NbRh intermetallic (#123) was studied in DFT (LDA), where its mean density of states in a window of roughly ±0.2 eV centred on EF equals 0.791 states/eV per atom and its average Fermi velocity equals 6.337 10⁵ m/s.
Ni₇Au₂ intermetallic (#162) was studied in DFT (LDA), where its mean density of states in a window of roughly ±0.2 eV centred on EF equals 1.766 states/eV per atom, its spin polarization P close to the Fermi level equals -78.69 % and its largest single-site spin moment (m_max) equals 0.586 μB.
ScRh₄Ga₃ intermetallic (#47) was studied in DFT-PBEsol, where its mean density of states in a window of roughly ±0.2 eV centred on EF equals 0.310 states/eV per atom.
Within DFT (r2SCAN), Ta₇Ni intermetallic (#229) (+2.25% isotropic strain within the (110) plane) is found to have a mean density of states in a window of roughly ±0.2 eV centred on EF of 0.992 states/eV per atom, an E(ε) − E(0) of 11.30 meV atom⁻¹ and a half-trace of the in-plane stress tensor (compression negative) of 4.734 GPa.
Within rev-vdW-DF2, a (110)-oriented surface of Ta₂MoMn intermetallic (#123) (11.0-Å-thick slab) is found to have a mean density of states in a window of roughly ±0.2 eV centred on EF of 0.924 states/eV per atom.
Within DFT (r2SCAN), a (001)-oriented surface of Hf₄AuS₈ (hafnium gold sulfide) (#216) (10.4-Å-thick slab) is found to have a mean density of states in a window of roughly ±0.2 eV centred on EF of 0.237 states/eV per atom.
Rh3IrAl4 (P4/mmm) was studied in hybrid DFT (HSE06), where its mean density of states in a window of roughly ±0.2 eV centred on EF equals 0.161 states/eV per atom.
ZnZr₂Ti intermetallic (#123) was studied in DFT (r2SCAN), where its mean density of states in a window of roughly ±0.2 eV centred on EF equals 1.134 states/eV per atom, its average Fermi velocity equals 2.773 10⁵ m/s, its direction-averaged ωp equals 4.152 eV, its basal-plane Drude plasma energy ħω_p equals 4.461 eV, its ωp ∥ c equals 3.453 eV and its ρ0λ averaged over transport directions equals 10.01 10⁻¹⁶ Ω m².
Within DFT-PBEsol, Au2Ag3 (P2/m) (remark: doubtful: the k-mesh, or the interpolation on it, may be too coarse) is found to have a mean density of states in a window of roughly ±0.2 eV centred on EF of 0.246 states/eV per atom.
RuNi2Pt2Pd (P4/mmm) was studied in WC, where its mean density of states in a window of roughly ±0.2 eV centred on EF equals 1.532 states/eV per atom, its spin polarization P close to the Fermi level equals -37.23 % and its largest single-site spin moment (m_max) equals 0.547 μB.
Within WC, Sc₃Ni₂Zn intermetallic (#123) (-1.2% isotropic strain within the (100) plane) is found to have a mean density of states in a window of roughly ±0.2 eV centred on EF of 0.643 states/eV per atom.
Within DFT (r2SCAN), Al₅Co₂NiRhRu (#38) (remark: doubtful: the cells may be in different spin or electronic states, so their differences needn't come from the stated change) is found to have a mean density of states in a window of roughly ±0.2 eV centred on EF of 0.294 states/eV per atom.
A (110)-oriented surface of Rh₈Pt intermetallic (#139) (11.4-Å-thick slab) was studied in r2SCAN+SOC, where its mean density of states in a window of roughly ±0.2 eV centred on EF equals 1.431 states/eV per atom.
Within DFT (LDA), CuAl₂ (copper dialuminide) (#11) is found to have a mean density of states in a window of roughly ±0.2 eV centred on EF of 0.277 states/eV per atom.
Within DFT-PBEsol, ε-dititanium nitride (#136) (uniaxially strained by -1.5% along [001]) is found to have a mean density of states in a window of roughly ±0.2 eV centred on EF of 0.470 states/eV per atom, an E(ε) − E(0) of 3.609 meV atom⁻¹ and an applied uniaxial stress (σ > 0 for tension) of -6.494 GPa.
Within hybrid DFT (HSE06), AuCu (I41/amd) is found to have a mean density of states in a window of roughly ±0.2 eV centred on EF of 0.221 states/eV per atom and an average Fermi velocity of 14.07 10⁵ m/s.